Simulation summary

TiTaCr (Amm2) by r²SCAN → net magnetic moment 0.21 μB per atom
Cs2UCl7 (C2/c) by r²SCAN+U → net magnetic moment 0.10 μB per atom
ZrMoO5 (P4/n) by r²SCAN+rVV10 → net magnetic moment 0.00 μB per atom
Fe6CoRh (P4/mmm) by r²SCAN → net magnetic moment 2.41 μB per atom
CdCoCu4O6 (Pmm2) by r²SCAN (remark: not the ground state; doubtful) → net magnetic moment 0.12 μB per atom
Y12Al7P (I4/mcm) by r²SCAN → net magnetic moment 0.06 μB per atom
MnCo2Pt9 (P4/mmm) by HSE → net magnetic moment 0.97 μB per atom
Ni3PdSi4 (Pm) by r²SCAN → net magnetic moment 0.00 μB per atom
Li2NiFe2O5 (C2/m) by r²SCAN+U → net magnetic moment 0.10 μB per atom
rhombohedral LaFeO3, biaxial ε∥ = +1.2%, (0001) plane by AM05 → net magnetic moment 0.76 μB per atom [expt.: unstrained LaFeO3 (orthorhombic perovskite, Pnma): saturation moment per atom 0.0088 μB (single crystal, in a saturating field, weak ferromagnetic moment of canted antiferromagnet, bulk)]
Ti4Co7Sn6 (R-3m) by r²SCAN → net magnetic moment 0.00 μB per atom
NdCoSi2 (Cmcm) by r²SCAN (remark: 4f moments left out) → net magnetic moment 0.00 μB per atom
KPd4Pt4Si8 (P4) by r²SCAN → net magnetic moment 0.00 μB per atom
K3Y3PuSe8 (R-3m) by r²SCAN+rVV10 → net magnetic moment 0.00 μB per atom
pseudobrookite MgTi2O5 by r²SCAN → net magnetic moment 0.00 μB per atom
YScF6 (P21/m) by r²SCAN → net magnetic moment 0.00 μB per atom
orthorhombic YMnO3 (Pnma) by r²SCAN+U → net magnetic moment 0.80 μB per atom [expt.: YMnO3 (hexagonal, P63cm): saturation moment per atom 0.04 μB (in a saturating field, average per Mn over oxygen-deficient strained film on Al2O3 with coexisting ferromagnetic and antiferromagnetic regions, SQUID magnetometry)]
BaCoSbO5 (C2/c) by r²SCAN+U → net magnetic moment 0.00 μB per atom
TlPbCo2Cl8 (R-3) by r²SCAN+U+rVV10 → net magnetic moment 0.56 μB per atom
TiVS3 (P21/m) by r²SCAN → net magnetic moment 0.00 μB per atom
BaCuAgBiSb (P4/nmm) by r²SCAN+rVV10 → net magnetic moment 0.00 μB per atom
U2SbN2 (I4/mmm) by r²SCAN → net magnetic moment 0.60 μB per atom
Co2HfGe (Pnma) by r²SCAN → net magnetic moment 0.00 μB per atom
Cu2FeF6 (P21212) by r²SCAN+U → net magnetic moment 0.00 μB per atom
V3Cr2Pd (P4/mmm) by r²SCAN → net magnetic moment 0.18 μB per atom
Gd2Ti2O7 (Cmc21) by r²SCAN → net magnetic moment 0.64 μB per atom
Cu2CdGeSe4 (Pmn21) by r²SCAN → net magnetic moment 0.00 μB per atom
MgNi3O4 (I4/mmm) by r²SCAN+U → net magnetic moment 0.00 μB per atom
TiNb2 (P-3m1) by r²SCAN+D4 → net magnetic moment 0.00 μB per atom
Sr2Fe2OSe2F2 (I4/mmm), at 12 GPa by GGA-PBEsol → net magnetic moment 0.51 μB per atom
Hg2Zn3Te5 (C2) by r²SCAN → net magnetic moment 0.00 μB per atom
Zr2Ti2CoIrSi4 (C222) by r²SCAN → net magnetic moment 0.21 μB per atom